DFT results

r2SCAN meta-GGA predicts that the barium gold aluminum silicide Ba2Au3Al4Si in No. 115 has an average net Bader charge per Ba atom of 1.24 e, an average net Bader charge per Au atom of -2.25 e, an average net Bader charge per Al atom of 1.41 e and an average net Bader charge per Si atom of -1.37 e.
r2SCAN meta-GGA predicts that Ag3BSe4 in No. 31 has an average net Bader charge per Ag atom of 0.36 e, an average net Bader charge per B atom of 0.87 e and an average net Bader charge per Se atom of -0.49 e.
r2SCAN meta-GGA gives Er3Ir3Ga8 intermetallic in No. 71 an average net Bader charge per Er atom of 1.63 e, an average net Bader charge per Ir atom of -1.29 e and an average net Bader charge per Ga atom of -0.13 e.
r2SCAN+rVV10 gives the barium copper zinc arsenide Ba3Cu2Zn2As4 in No. 164 an average net Bader charge per Ba atom of 1.29 e, an average net Bader charge per Cu atom of -0.08 e, an average net Bader charge per Zn atom of 0.54 e and an average net Bader charge per As atom of -1.20 e.
r2SCAN meta-GGA predicts that HfNb(PO4)3 in No. 161 has an average net Bader charge per Hf atom of 2.88 e, an average net Bader charge per Nb atom of 3.03 e, an average net Bader charge per P atom of 3.93 e and an average net Bader charge per O atom of -1.47 e.
r2SCAN meta-GGA gives NaSnS2 in R-3m an average net Bader charge per Na atom of 0.85 e, an average net Bader charge per Sn atom of 1.35 e and an average net Bader charge per S atom of -1.10 e.
r2SCAN meta-GGA predicts that Mg8Pt2Ag intermetallic in No. 12 has an average net Bader charge per Mg atom of 1.39 e, an average net Bader charge per Pt atom of -4.06 e and an average net Bader charge per Ag atom of -3.00 e.
r2SCAN meta-GGA predicts that the strontium rhodium palladium germanide SrRhPdGe2 in No. 119 has an average net Bader charge per Sr atom of 1.41 e, an average net Bader charge per Rh atom of -0.61 e, an average net Bader charge per Pd atom of -0.56 e and an average net Bader charge per Ge atom of -0.12 e.
r2SCAN meta-GGA gives Nb3Ru3Pd2 intermetallic in No. 47 an average net Bader charge per Nb atom of 1.16 e, an average net Bader charge per Ru atom of -0.58 e and an average net Bader charge per Pd atom of -0.87 e.
r2SCAN meta-GGA predicts that Cu10Mn2Fe3Sn5S20 in No. 23 has an average net Bader charge per Cu atom of 0.55 e, an average net Bader charge per Mn atom of 1.20 e, an average net Bader charge per Fe atom of 1.05 e, an average net Bader charge per Sn atom of 1.50 e and an average net Bader charge per S atom of -0.93 e.
r2SCAN meta-GGA predicts that Ta3WMn2 in P4/mmm has an average net Bader charge per Ta atom of 0.73 e, an average net Bader charge per W atom of -0.78 e and an average net Bader charge per Mn atom of -0.70 e.
r2SCAN meta-GGA gives Sc8Ni2In in C2/m an average net Bader charge per Sc atom of 1.11 e, an average net Bader charge per Ni atom of -3.15 e and an average net Bader charge per In atom of -2.62 e.
r2SCAN meta-GGA gives potassium chlorate phase II in No. 160 an average net Bader charge per K atom of 0.90 e, an average net Bader charge per Cl atom of 2.14 e and an average net Bader charge per O atom of -1.01 e.
r2SCAN meta-GGA gives ordered CaPtAs0.5P0.5 in No. 26 an average net Bader charge per Ca atom of 1.45 e, an average net Bader charge per Pt atom of -0.83 e, an average net Bader charge per As atom of -0.79 e and an average net Bader charge per P atom of -0.46 e.
r2SCAN meta-GGA gives the titanium platinum arsenide Ti3Pt4As4 in No. 121 an average net Bader charge per Ti atom of 1.59 e, an average net Bader charge per Pt atom of -1.01 e and an average net Bader charge per As atom of -0.18 e.
r2SCAN meta-GGA gives the calcium zirconium sulfide Ca2ZrS4 in No. 55 an average net Bader charge per Ca atom of 1.53 e, an average net Bader charge per Zr atom of 2.25 e and an average net Bader charge per S atom of -1.33 e.
r2SCAN meta-GGA predicts that Pd6PtIn2 in Fmmm has an average net Bader charge per Pd atom of -0.20 e, an average net Bader charge per Pt atom of -0.54 e and an average net Bader charge per In atom of 0.86 e.
r2SCAN+rVV10 predicts that KPdSb2 in R3m has an average net Bader charge per K atom of 0.74 e, an average net Bader charge per Pd atom of -0.62 e and an average net Bader charge per Sb atom of -0.06 e.
r2SCAN meta-GGA gives the titanium niobium gallium nitride TiNbGaN in No. 187 an average net Bader charge per Ti atom of 1.48 e, an average net Bader charge per Nb atom of 1.12 e, an average net Bader charge per Ga atom of -0.79 e and an average net Bader charge per N atom of -1.80 e.
r2SCAN meta-GGA predicts that cesium oxotetrafluorovanadate(V) (CsVOF4) in No. 62 has an average net Bader charge per Cs atom of 0.96 e, an average net Bader charge per V atom of 2.46 e, an average net Bader charge per O atom of -0.74 e and an average net Bader charge per F atom of -0.67 e.
r2SCAN meta-GGA gives Y3Ag5Zn6 intermetallic in No. 71 an average net Bader charge per Y atom of 1.71 e, an average net Bader charge per Ag atom of -0.83 e and an average net Bader charge per Zn atom of -0.16 e.
r2SCAN meta-GGA predicts that the lead protactinium sulfide Pb2Pa2S7 in No. 44 has an average net Bader charge per Pb atom of 1.10 e, an average net Bader charge per Pa atom of 2.35 e and an average net Bader charge per S atom of -0.99 e.
r2SCAN meta-GGA gives InGa6 intermetallic in No. 125 an average net Bader charge per In atom of 0.36 e and an average net Bader charge per Ga atom of -0.06 e.
r2SCAN meta-GGA predicts that Ti4GaC2Se in No. 187 has an average net Bader charge per Ti atom of 1.56 e, an average net Bader charge per Ga atom of -0.95 e, an average net Bader charge per C atom of -2.07 e and an average net Bader charge per Se atom of -1.16 e.
r2SCAN meta-GGA predicts that Sc4Ru3Al intermetallic in No. 166 has an average net Bader charge per Sc atom of 1.46 e, an average net Bader charge per Ru atom of -1.76 e and an average net Bader charge per Al atom of -0.58 e.
r2SCAN meta-GGA gives the zinc aluminum silicide ZnAl14Si in No. 38 an average net Bader charge per Zn atom of -0.47 e, an average net Bader charge per Al atom of 0.14 e and an average net Bader charge per Si atom of -1.48 e.
r2SCAN meta-GGA predicts that the strontium zinc indium silicide Sr2Zn4InSi3 in No. 115 has an average net Bader charge per Sr atom of 1.37 e, an average net Bader charge per Zn atom of -0.05 e, an average net Bader charge per In atom of -0.10 e and an average net Bader charge per Si atom of -0.81 e.
r2SCAN+U predicts that Cu2FeTi3(PO4)6 in No. 1 has an average net Bader charge per Cu atom of 1.08 e, an average net Bader charge per Fe atom of 2.08 e, an average net Bader charge per Ti atom of 2.51 e, an average net Bader charge per P atom of 3.91 e and an average net Bader charge per O atom of -1.47 e.
r2SCAN meta-GGA predicts that the lanthanum rhodium gallium boride La2Rh5GaB2 in No. 127 has an average net Bader charge per La atom of 1.42 e, an average net Bader charge per Rh atom of -0.52 e, an average net Bader charge per Ga atom of 0.18 e and an average net Bader charge per B atom of -0.20 e.
r2SCAN meta-GGA predicts that ScTiRhIr in F-43m has an average net Bader charge per Sc atom of 1.60 e, an average net Bader charge per Ti atom of 1.51 e, an average net Bader charge per Rh atom of -1.20 e and an average net Bader charge per Ir atom of -1.90 e.
r2SCAN meta-GGA predicts that Sc5Mg2Rh2Cu in P4/mbm has an average net Bader charge per Sc atom of 1.34 e, an average net Bader charge per Mg atom of 0.61 e, an average net Bader charge per Rh atom of -2.92 e and an average net Bader charge per Cu atom of -2.06 e.
r2SCAN meta-GGA predicts that ScSbO4 in No. 109 has an average net Bader charge per Sc atom of 2.16 e, an average net Bader charge per Sb atom of 3.09 e and an average net Bader charge per O atom of -1.31 e.